crystal  symmetry  case  functional  remark  result
triclinic Ba$_{8}$Al$_{10}$O$_{5}$(BO$_{3}$)$_{12}$  P$\bar{1}$, No. 2  -  DFT-HSE06  -  calculated band gap 6.25 eV
BaNa2GeSSe3  P1  -  DFT-PBEsol  -  volume 25.2 Å³ per atom
tetragonal FeRh$_{15}$Ir$_{4}$  P4/mmm, No. 123  -  DFT-r2SCAN  -  sizes of spin moments (with spin-orbit coupling, Fe) 3.39 μB
monoclinic HgWO$_{4}$ (mercury tungstate)  C2/c, No. 15  at 300 K  DFT-r2SCAN  -  median free path (heat carriers) 18 nm; median speed (heat carriers) 1.8 km/s; median lifetime (heat carriers) 10 ps
rhombohedral CaAcBiTe  R3m, No. 160  -  r²SCAN+rVV10  -  energy above hull 70 meV/atom; cohesive energy 4.31 eV/atom; density 6.84 g/cm³; formation energy with spin-orbit coupling -1.526 eV/atom
monoclinic Mn(SO$_{4}$)F  C2/c, No. 15  -  r²SCAN+U  -  density 3.41 g/cm³
orthorhombic Sc$_{4}$ZrP$_{5}$  Immm, No. 71  -  DFT-r2SCAN  metallic, and in good metals electrons carry most of the heat  bulk over shear modulus 1.44; longitudinal sound speed 7.50 km/s; transverse sound speed 4.50 km/s; mean sound speed 4.98 km/s; Debye temperature 559 K; minimum lattice thermal conductivity 1.3 W/(m K)
Co2Pd  P-3m1  -  r²SCAN + spin-orbit coupling  -  orbital moments (spins along c, Co) 0.089 μB; orbital moments (spins along c, Pd) 0.020 μB; orbital moments (spins along a, Co) 0.079 μB
monoclinic YSnTe$_{3}$  C2/m, No. 12  -  r²SCAN+rVV10  has imaginary modes  most imaginary phonon frequency -7 cm-1
trigonal ErTmO$_{2}$(CN$_{2}$)  P3m1, No. 156  -  DFT-r2SCAN  -  electron density of states mass 0.71 m_e; effective density of conduction states at 300 K 1.5e+19 per cm³; distance to the next conduction band 1.23 eV; hole mass 2.9 m_e; hole density of states mass 8.1 m_e; effective density of valence states at 300 K 5.7e+20 per cm³
monoclinic NaTlCaO$_{3}$  P2$_{1}$/m, No. 11  -  DFT-r2SCAN  -  energy above hull 25 meV/atom; cohesive energy 4.15 eV/atom; density 6.38 g/cm³; formation energy with spin-orbit coupling -1.841 eV/atom
rhombohedral YInO$_{3}$ (yttrium indium oxide)  R$\bar{3}$c, No. 167  -  DFT-r2SCAN  -  electron mass (in the ab plane) 0.52 m_e; electron mass (along c) 0.35 m_e